Simulation summary

MoCuAl (space group Imma)
functional: MACE-MPA-0 (machine-learned potential)
lowest optical phonon frequency at Γ (imaginary shown as negative): 63.28 1/cm

rhombohedral CdS4TeZn4 (space group R3m, rhombohedral), in the MgZn4S4Te lattice
functional: DFT-r2SCAN
lowest optical phonon frequency at Γ (imaginary shown as negative): 32.97 1/cm